Calculated properties

Formula, Symmetry, Method, Remark, Result
C15 Ir2Gd, -, r2SCAN+D3, -, cell volume V (24 atoms) 427.2 Å³
Ge5S2SeTe2, #8, PBEsol, -, cell volume V 468.9 Å³; number of formula units Z 2; volume per atom 23.44 Å³
Cd2SiO4, Pbam, PBE, -, cell volume V (Z = 2) 156.5 Å³; volume per atom 11.18 Å³
NiBr2, #166, PBE, -, cell volume V (hexagonal axes) 249.8 Å³; number of atoms in the cell 9
RhKSe2, #166, PBEsol, -, cell volume V (hexagonal axes) 267.5 Å³; number of atoms in the cell 12; volume per atom 22.30 Å³
Au4NiS3, #12, r2SCAN, -, cell volume V 807.4 Å³; number of atoms in the cell 32
In4CoPd, #123, r2SCAN, -, cell volume V 123.3 Å³; number of formula units Z 1; volume per atom 20.55 Å³
Fe2Pt, #12, MACE-MPA-0 (machine-learned potential), -, cell volume V 162.4 Å³; number of formula units Z 4
Pt3IrSi8, #221, LDA, -, cell volume V 185.1 Å³; number of atoms in the cell 12
CsHSe, #2, MACE-MPA-0 (machine-learned potential), doubtful: it relaxed to a cell whose proportions differ from the given one's by over 8%, cell volume V 197.4 Å³; number of atoms in the cell 6
Y2MgSe4, #166, r2SCAN+D3(BJ), -, cell volume V (hexagonal axes) 628.1 Å³; number of atoms in the cell 21
CaMn2F10, C2, r2SCAN+U, -, cell volume V 375.2 Å³; number of atoms in the cell 26
Co3Ni2Si10, C2/m, MACE-MPA-0 (machine-learned potential), -, cell volume V 393.1 Å³; number of atoms in the cell 30
Ni2FeMn, #123, PET-OMat-S (machine-learned potential), -, cell volume V (Z = 1) 44.94 Å³
cubic CsPbCl3, Pm-3m, PBE+D3(BJ), -, cell volume V (5 atoms) 181.1 Å³
Ru6GeSi2, #189, HSE06, -, cell volume V 121.1 Å³; number of formula units Z 1
Sn3Ga2InAg2, #21, HSE06, doubtful: it relaxed to a cell whose proportions differ from the given one's by over 8%, cell volume V (16 atoms) 360.4 Å³; volume per atom 22.53 Å³
AgAuS2, P21/c, r2SCAN, -, cell volume V (Z = 2) 163.8 Å³; volume per atom 20.47 Å³
Zn4MgTe5, #82, r2SCAN, -, cell volume V 591.4 Å³; number of formula units Z 2
RhCsKRbH6, #156, r2SCAN, -, cell volume V 229.2 Å³; number of formula units Z 1
α-Sn, Fd-3m, PBE, -, cell volume V (8 atoms) 294.4 Å³
ordered Sn0.75Si0.25, #156, GFN1-xTB (tight binding), -, cell volume V 122.7 Å³; number of atoms in the cell 4
C7H11NO8Sr, #2, r2SCAN+rVV10, -, cell volume V (Z = 2) 508.5 Å³
CsHP2O6, #2, r2SCAN, -, cell volume V (Z = 2) 319.8 Å³